Simulation summary

diamond cubic Sn / MACE-MPA-0 (machine-learned potential) / unit cell volume: 286.4 Å³ / number of atoms in the cell: 8
AsBi₃ (Cm, No. 8) / optB88-vdW / cell volume (8 atoms): 266.2 Å³
NbOClBr2 (C2) / rVV10 / unit cell volume (20 atoms): 502.3 Å³ / volume per atom: 25.11 Å³
Sb₂Se (P3̄m1, No. 164) / rev-vdW-DF2 / unit cell volume: 261.3 Å³ / number of formula units Z: 3
Mo₂Si₄TiZr (Pmm2, No. 25) / r2SCAN meta-GGA / conventional cell volume (8 atoms): 125.5 Å³ / volume per atom: 15.69 Å³
CdHgO2 (P3m1) / SevenNet-l3i5 (machine-learned potential) / conventional cell volume: 71.28 Å³ / number of atoms in the cell: 4
CdFeO₄Pb₂ (Pmmm, No. 47) / DFT (PBEsol) / cell volume V: 119.2 Å³ / number of formula units Z: 1
NbRu₂Ti (Fm3̄m, No. 225) / DFT (PBEsol) / cell volume (Z = 4): 236.8 Å³